Q: What does HSE give for the Mn-Fe-Au-Al compound MnFeAuAl<sub>3</sub> [I4/mmm] (remark: doubtful: it relaxed to a cell whose proportions differ from the given one's by over 8%)?
A: The unit-cell volume (24 atoms) is 352.0 Å³ and the volume per atom is 14.67 Å³.

Task: estimate the r2SCAN+rVV10 result for the scandium zirconium chloride ScZrCl<sub>6</sub> [Pmma].
Answer: conventional cell volume 419.5 Å³ and number of atoms in the cell 16